Calculations on AgMnF6 (P-1) with r²SCAN+U yield a vibrational entropy (50 K) of 20.8 J/(mol K), a vibrational entropy (100 K) of 59.2 J/(mol K), a vibrational entropy (200 K) of 133.6 J/(mol K), a vibrational entropy (298 K) of 193.6 J/(mol K), a vibrational entropy (600 K) of 318.4 J/(mol K) and a vibrational entropy (1000 K) of 416.8 J/(mol K).
Calculations on LiMn(SO4)(OH) (P21/c) with r²SCAN+U yield a vibrational entropy (50 K) of 9.0 J/(mol K), a vibrational entropy (100 K) of 36.0 J/(mol K), a vibrational entropy (200 K) of 93.6 J/(mol K), a vibrational entropy (298 K) of 144.0 J/(mol K), a vibrational entropy (600 K) of 260.1 J/(mol K) and a vibrational entropy (1000 K) of 360.9 J/(mol K).
Calculations on Mn7F16 (R-3) with r²SCAN+U yield a vibrational entropy (50 K) of 48 J/(mol K), a vibrational entropy (100 K) of 163 J/(mol K), a vibrational entropy (200 K) of 400 J/(mol K), a vibrational entropy (298 K) of 586 J/(mol K), a vibrational entropy (600 K) of 957 J/(mol K) and a vibrational entropy (1000 K) of 1244 J/(mol K).
Calculations on EuIrGe2 (Cmcm) with r2SCAN yield a vibrational entropy (50 K) of 24.8 J/(mol K), a vibrational entropy (100 K) of 65.2 J/(mol K), a vibrational entropy (200 K) of 123.2 J/(mol K), a vibrational entropy (298 K) of 160.8 J/(mol K), a vibrational entropy (600 K) of 228.8 J/(mol K) and a vibrational entropy (1000 K) of 279.6 J/(mol K).
With r2SCAN, we obtain for Ca2BiInO6 (P21/c) a vibrational entropy (50 K) of 14 J/(mol K), a vibrational entropy (100 K) of 57 J/(mol K), a vibrational entropy (200 K) of 147 J/(mol K), a vibrational entropy (298 K) of 221 J/(mol K), a vibrational entropy (600 K) of 377 J/(mol K) and a vibrational entropy (1000 K) of 500 J/(mol K).
Calculations on K4Re2OCl10 (I4/mmm) with r²SCAN+rVV10 yield a vibrational entropy (50 K) of 94 J/(mol K), a vibrational entropy (100 K) of 240 J/(mol K), a vibrational entropy (200 K) of 462 J/(mol K), a vibrational entropy (298 K) of 614 J/(mol K), a vibrational entropy (600 K) of 896 J/(mol K) and a vibrational entropy (1000 K) of 1110 J/(mol K).
With r2SCAN, we obtain for AgAsO4 (C2/c) a vibrational entropy (50 K) of 13.2 J/(mol K), a vibrational entropy (100 K) of 37.2 J/(mol K), a vibrational entropy (200 K) of 83.4 J/(mol K), a vibrational entropy (298 K) of 122.4 J/(mol K), a vibrational entropy (600 K) of 208.8 J/(mol K) and a vibrational entropy (1000 K) of 280.8 J/(mol K).
With r2SCAN, we obtain for Cs2KCuF6 (Fm-3m) a vibrational entropy (50 K) of 44 J/(mol K), a vibrational entropy (100 K) of 119 J/(mol K), a vibrational entropy (200 K) of 238 J/(mol K), a vibrational entropy (298 K) of 322 J/(mol K), a vibrational entropy (600 K) of 486 J/(mol K) and a vibrational entropy (1000 K) of 612 J/(mol K).
Calculations on Mg2ZnSeS2 (Cmc21) with r2SCAN yield a vibrational entropy (50 K) of 17.4 J/(mol K), a vibrational entropy (100 K) of 54.0 J/(mol K), a vibrational entropy (200 K) of 122.4 J/(mol K), a vibrational entropy (298 K) of 174.0 J/(mol K), a vibrational entropy (600 K) of 272.4 J/(mol K) and a vibrational entropy (1000 K) of 348.0 J/(mol K).
Calculations on pyrite-type MgO2 with r2SCAN yield a vibrational entropy (50 K) of 0.6 J/(mol K), a vibrational entropy (100 K) of 5.1 J/(mol K), a vibrational entropy (200 K) of 23.1 J/(mol K), a vibrational entropy (298 K) of 41.7 J/(mol K), a vibrational entropy (600 K) of 84.6 J/(mol K) and a vibrational entropy (1000 K) of 120.6 J/(mol K).
Calculations on Sr2Sn3O8 (C2/m) with r2SCAN yield a vibrational entropy (50 K) of 18 J/(mol K), a vibrational entropy (100 K) of 69 J/(mol K), a vibrational entropy (200 K) of 176 J/(mol K), a vibrational entropy (298 K) of 266 J/(mol K), a vibrational entropy (600 K) of 465 J/(mol K) and a vibrational entropy (1000 K) of 624 J/(mol K).
Calculations on Ba3MnSb2O9 (P-3m1) with r²SCAN+U yield a vibrational entropy (50 K) of 26 J/(mol K), a vibrational entropy (100 K) of 100 J/(mol K), a vibrational entropy (200 K) of 246 J/(mol K), a vibrational entropy (298 K) of 362 J/(mol K), a vibrational entropy (600 K) of 596 J/(mol K) and a vibrational entropy (1000 K) of 780 J/(mol K).
With r²SCAN+rVV10, we obtain for Tm(OH)2Cl (Pnma) a vibrational entropy (50 K) of 8.4 J/(mol K), a vibrational entropy (100 K) of 28.8 J/(mol K), a vibrational entropy (200 K) of 70.8 J/(mol K), a vibrational entropy (298 K) of 105.6 J/(mol K), a vibrational entropy (600 K) of 183.6 J/(mol K) and a vibrational entropy (1000 K) of 247.8 J/(mol K).
Calculations on SrPdO3 (Cmcm) with r2SCAN yield a vibrational entropy (50 K) of 4.5 J/(mol K), a vibrational entropy (100 K) of 21.0 J/(mol K), a vibrational entropy (200 K) of 60.5 J/(mol K), a vibrational entropy (298 K) of 95.5 J/(mol K), a vibrational entropy (600 K) of 171.5 J/(mol K) and a vibrational entropy (1000 K) of 232.5 J/(mol K).
With r2SCAN, we obtain for AgRu2(P2O7)2 (P-1) a vibrational entropy (50 K) of 40 J/(mol K), a vibrational entropy (100 K) of 105 J/(mol K), a vibrational entropy (200 K) of 239 J/(mol K), a vibrational entropy (298 K) of 359 J/(mol K), a vibrational entropy (600 K) of 638 J/(mol K) and a vibrational entropy (1000 K) of 882 J/(mol K).
Calculations on LiInP2O7 (P21) with r2SCAN yield a vibrational entropy (50 K) of 12 J/(mol K), a vibrational entropy (100 K) of 44 J/(mol K), a vibrational entropy (200 K) of 114 J/(mol K), a vibrational entropy (298 K) of 177 J/(mol K), a vibrational entropy (600 K) of 323 J/(mol K) and a vibrational entropy (1000 K) of 451 J/(mol K).